We ran SCAN+rVV10 on Al₄Zr₄TeSe₃ in I4mm (remark: doubtful: it includes the strain energy of another functional's geometry) and found that its enthalpy of mixing ΔH_mix from the P4/nmm end members AlZrTe and AlZrSe is 11.90 meV per atom.